HSE06 gives orthorhombic Sn2Ca2SrBa (Pmn21) a unit cell volume of 442.0 Å³ and a number of atoms in the cell of 12.

PBEsol gives trigonal Al2Ga2PN3 (P3m1) a unit cell volume of 104.1 Å³ and a number of formula units Z of 1.

r²SCAN+rVV10 gives Ta3NbW2Pt2 (Pmm2) a unit cell volume of 133.1 Å³ and a number of formula units Z of 1.

HSE06 gives trigonal Cu23O12 (P-3m1) a unit cell volume of 465.1 Å³, a number of formula units Z of 1 and a volume per atom of 13.29 Å³.

r2SCAN predicts that cubic Ba3NaSiS3 (I-43m) has a unit cell volume (Z = 8) of 1998 Å³.

rev-vdW-DF2 predicts that orthorhombic lanthanum tritelluride (Cmcm) has a unit cell volume (16 atoms) of 514.2 Å³.

PBE gives tetragonal MnKRbF4 (I4mm) a unit cell volume (Z = 2) of 252.1 Å³ and a volume per atom of 18.01 Å³.

r2SCAN predicts that cubic CaBaLiKH6 (F-43m) has a unit cell volume (40 atoms) of 601.6 Å³.

rev-vdW-DF2 predicts that rhombohedral PdBrI (R3m) has a unit cell volume (hexagonal axes, 9 atoms) of 235.6 Å³ and a volume per atom of 26.18 Å³.

r2SCAN gives cubic Sn4Ru3Sb3 (Im-3m) a unit cell volume (Z = 4) of 829.2 Å³ and a volume per atom of 20.73 Å³.

MS2 gives Ag2MoI4O14 (C2/c) a unit cell volume (84 atoms) of 1224 Å³.

PBEsol predicts that tetragonal Sn2GaAu2Sb (P-4m2) has a unit cell volume of 141.8 Å³, a number of formula units Z of 1 and a volume per atom of 23.64 Å³.